Computed values

At the r²SCAN level, Li₄YOsO₆ in C2 shows a total magnetic moment of 0.00 μB per formula unit.

According to PBEsol, TiMoIrO₉ in P4mm has a net moment m per formula unit of 0.40 μ_B.

According to MS-B86bl, Ni₅Al in Cmmm has a total spin moment of 2.10 μB/formula unit.

At the PBEsol level, UFe₄C₄ in I4/m (remark: doubtful; another spin order may be lower) shows a net magnetic moment of 3.57 μB per formula unit.

At the mTASK level, Ag₃CeBi₂ in P-3m1 (remark: another spin order may be lower) shows a net moment per formula unit of 1.00 μB.

At the HSE06+D3 level, Te₄O₉ in R-3 shows a magnetic moment of 0.00 μB per formula unit.

At the WC level, DyNb₂Al₄ in I4/mmm (remark: another spin order may be lower) shows a magnetic moment of 4.99 μB per formula unit.

According to r²SCAN, Eu₃BN₂Cl₃ in C2 has a total magnetic moment of 21.00 μB per formula unit.

At the r²SCAN level, YAu₃O₆ in R-3m shows a total spin moment of 0.00 μB per formula unit.

At the r²SCAN level, CoNiGa3 in P2/m shows a net magnetic moment of 0.22 μB per formula unit.

At the r2SCAN+rVV10 level, CdGa₄Sb₄S in R3m shows a magnetic moment per formula unit of 0.00 μB.

At the r²SCAN level, ZrTiF6 in Fm-3m (remark: not the ground state) shows a net magnetic moment of 2.0 μB per formula unit.